Rb₂Ni(H₂P₂O₇)₂·2H₂O(001) surface (P1̄), outermost layer O, subsurface HO by r2SCAN+U => calculated surface gap 5.10 eV
Tl₂CS₃(111̄) surface (C2/c), outermost layer S, subsurface TlS by r2SCAN+rVV10 => calculated surface gap 1.67 eV